crystal & space group & method & result \\
\hline
tetragonal Cs$_2$MgCdAs$_2$ (cesium magnesium cadmium arsenide) & P$\bar{4}$m2, #115 & PBEsol+D3(BJ) & unit cell volume 170.3 Å³; number of formula units Z 1 \\
Sc4GeO8 & C2/m & r2SCAN meta-GGA & unit cell volume 310.2 Å³; number of atoms in the cell 26 \\